We ran r²SCAN on KRb3Br3ClF4 (Amm2) and found that its average nearest-neighbor distance for bromine atoms is 2.328 Å.